First-principles data

crystal, symmetry, lab value, method, calculated bandgap [eV]
tetragonal rubidium lithium mercury chloride RbLiHgCl4, I-4, -, HSEsol, 4.58
zinc-blende GaP, F-43m, band gap = 2.35 eV, HSEsol, 2.19